Simulation summary

When ErPt2Sn in P63/mmc is calculated with r2SCAN meta-GGA, the electrons per atom (filled shells, Sn 5p) is 2.8 and the band centre from the Fermi level (filled shells, Sn 5p) is -3.72 eV.

We ran r2SCAN meta-GGA on Mo2Mn3Si in P63/mmc and found that its density is 8.22 g/cm³, its energy above competing phases is 54 meV/atom, its cohesive energy is 4.42 eV/atom and its states at Fermi level is 0.75 per eV per atom.

When Ti4Cr3C2N5 in R3m is calculated with rMS-RPBEl, the density of states within about 0.4 eV of the Fermi level is 0.407 states/eV per atom, the spin polarisation near the Fermi level is 25.16 % and the largest spin moment on one atom is 2.594 μB.

When SrCaS2O8 in P-3m1 is calculated with r2SCAN meta-GGA, the mean electron mass is 0.70 m_e.